DFT results

crystal & symmetry & method & remark & result \\
\hline
As1 Ca4 Si1 & I4mm & r²SCAN+rVV10 & the magnetic order is undecided & largest atomic moment 0.11 μB; magnetisation 0.07 T; size of the spin polarisation at Fermi level 35 % \\
TaO₂ (tantalum(IV) oxide) & Fm3̄m & r2SCAN meta-GGA & - & largest atomic moment 0.50 μB; magnetisation 0.38 T; size of the spin polarisation at Fermi level 100 %; lead of parallel spins over the best other order 11 meV per magnetic atom \\